compound; symmetry; theory; total spin moment [μB/formula unit]
sodium platinum selenide NaPt2Se3; R-3m; r2SCAN; 0.00